Computed values

intermetallic RuCu3Ga5 [No. 119], at a pressure of 5 GPa by DFT (r2SCAN) => volume strain ε_V -3.954 %
rhenium nitride tetrachloride [No. 79], at a pressure of 6 GPa by r²SCAN+rVV10 => volume strain ε_V -16.60 %